{"formula": "orthorhombic HoAsS", "sg": "Pnma, No. 62", "case": "evaluated at temperature T = 300 K", "xc": "r2SCAN", "median mean free path of heat-carrying phonons [nm]": 24, "median phonon group velocity (heat-carrying modes) [km/s]": 2.2, "median heat-carrier lifetime [ps]": 12}
{"formula": "NdB", "sg": "Cmcm", "xc": "r²SCAN+D4", "E_f [eV atom⁻¹]": -0.39}